DFT results

Calculations on Pt3Bi on amorphous Al2O3 with r2SCAN with HSE06 band edges (remark: a learned potential made the glass; doubtful) yield a ΦBp of 3.88 eV.
Calculations on crystalline MoWN2 on amorphous HfSiO4 with 7 O/nm² between them with r2SCAN with HSE06 band edges (remark: a learned potential made the glass; doubtful) yield a ΦBp of 3.998 eV.